Compound; Space group; Case; Functional; Remark; Result
Ga4AlP3As2; R3m; -; DFT-LDA; -; hole effective mass mh* harmonically averaged over directions 0.160 m_0
cubic Hg3BeS4; P-43m, No. 215; -; DFT-LDA; -; hole effective mass mh* harmonically averaged over directions 0.847 m_0
Li2TeI6; P-31m; -; optB88-vdW; -; hole effective mass mh* harmonically averaged over directions 0.967 m_0
monoclinic Pb3Sb2O8; C2/m, No. 12; -; GLLB-SC; -; hole effective mass mh* harmonically averaged over directions 1.645 m_0
tetragonal SnSrN2; I-42d, No. 122; -; DFT (r2SCAN); -; hole effective mass mh* harmonically averaged over directions 0.739 m_0
rhombohedral Zn5CdS6; R3, No. 146; -; SOGGA; -; hole effective mass mh* harmonically averaged over directions 0.410 m_0
rhombohedral AlScYLaO6; R3, No. 146; -0.5% uniaxial strain along [11-20]; r²SCAN+rVV10; doubtful; hole effective mass mh* harmonically averaged over directions 1.822 m_0
tetragonal Mg2SrAs2; I4/mmm, No. 139; -; DFT (r2SCAN); -; hole effective mass mh* harmonically averaged over directions 0.435 m_0
MgP2; Pna21; -; DFT (r2SCAN); -; hole effective mass mh* harmonically averaged over directions 0.857 m_0
tetragonal GaHg2AgS4; I-42m, No. 121; -; r²SCAN+D3(BJ); -; "hole effective mass mh* harmonically averaged over directions 0.303 m_0; ω_max(Γ) of the simulation cell 340.4 cm-1"
orthorhombic CuMoO4 (copper molybdate); Cmcm, No. 63; -; HLE16; doubtful; hole effective mass mh* harmonically averaged over directions 5.837 m_0
rhombohedral ZnCd2Mg2Se5; R3m, No. 160; -; DFT (PBEsol); doubtful: the gap is so narrow that the bands may be inverted; hole effective mass mh* harmonically averaged over directions 0.590 m_0
trigonal AlFeNaH6; P312, No. 149; -0.75% biaxial strain in the (0001) plane; WC; doubtful; hole effective mass mh* harmonically averaged over directions 6.038 m_0
trigonal Pb3S2Se; P-3m1, No. 164; -; revTPSS; doubtful; hole effective mass mh* harmonically averaged over directions 0.130 m_0
Bi6S2Se2Te5; C2/m; -; r²SCAN+D3(BJ); -; hole effective mass mh* harmonically averaged over directions 0.238 m_0
orthorhombic HgCd4S4Te; Imm2, No. 44; -; TASK; doubtful; hole effective mass mh* harmonically averaged over directions 0.622 m_0
orthorhombic ScGeNO2; Imma, No. 74; -; DFT (PBEsol); -; hole effective mass mh* harmonically averaged over directions 0.677 m_0
monoclinic Ga2Se3S2; Cm, No. 8; -; r²SCAN+D3(BJ); -; hole effective mass mh* harmonically averaged over directions 0.371 m_0
Zn4S2TeSe; I-4; 1 + 1 superlattice; optB86b-vdW; -; hole effective mass mh* harmonically averaged over directions 0.300 m_0
MgInAlTe4; I-4; -; DFT (r2SCAN); -; hole effective mass mh* harmonically averaged over directions 0.359 m_0
tetragonal Al2YLaO6; P4/mmm, No. 123; 1 + 1 superlattice; DFT (PBEsol); doubtful; hole effective mass mh* harmonically averaged over directions 0.836 m_0
hexagonal Cs3AsO4 (cesium arsenate); P63, No. 173; -; hybrid DFT (HSE06); doubtful; hole effective mass mh* harmonically averaged over directions 5.524 m_0
hexagonal BI3 (boron triiodide); P63/m, No. 176; at 2 GPa; optB86b-vdW; -; hole effective mass mh* harmonically averaged over directions 1.231 m_0
tetragonal Al2CaTe4; I422, No. 97; -; AM05; -; hole effective mass mh* harmonically averaged over directions 0.491 m_0